Simulation summary

Within r2SCAN with HSE06 band edges, the F vacancy (V_F) in Li2B6O9F2 (Cc, no. 9) (4a position (0.27, 0.36, 0.15), optimal growth conditions for forming this defect) (remark: further charges may be stable) is found to have a formation energy with Fermi level in mid gap of 0.49 eV.
Within r2SCAN+rVV10 with HSE06 band edges, S on F's site in SnPO3F (P21/c) (in the growth that favours it most) is found to have a formation energy with Fermi level in mid gap of 0.84 eV.
Within r2SCAN+rVV10 with HSE06 band edges, a F substitutional on Te (F_Te) in Ga2Ag2Te3Se (C2, no. 5) (2a position (0, 0.71, 0), optimal growth conditions for forming this defect) is found to have a formation energy with Fermi level in mid gap of 1.81 eV.
Within r2SCAN+rVV10 with HSE06 band edges, a N substitutional on S (N_S) in Ga2TeS2 (Cc, no. 9) (4a position (0.03, 0.41, 0.11), optimal growth conditions for forming this defect) (remark: further charges may be stable) is found to have a formation energy with Fermi level in mid gap of 1.71 eV.